DFT results

1. Ni5IrSe12 [#12]: r2SCAN+rVV10 avg. Bader charge (Ni) 0.49 e, avg. Bader charge (Ir) 0.25 e, avg. Bader charge (Se) -0.23 e
2. palladium(II) hexafluoropalladate(IV) (PdF3) [#150]: r2SCAN meta-GGA avg. Bader charge (Pd) 1.67 e, avg. Bader charge (F) -0.56 e
3. MnPt5 [#12]: r2SCAN meta-GGA avg. Bader charge (Mn) 1.05 e, avg. Bader charge (Pt) -0.21 e
4. La3Al4Ge6 [#164]: r2SCAN meta-GGA avg. Bader charge (La) 1.46 e, avg. Bader charge (Al) 1.64 e, avg. Bader charge (Ge) -1.83 e